DFT results

[PBE0] monoclinic HfO2 [P21/c], C atom occupying an O lattice site neighboring an O monovacancy (remark: C_O–v_O(+6) may not be converged): trap level E_t − E_v (+6/+4) = 2.74 eV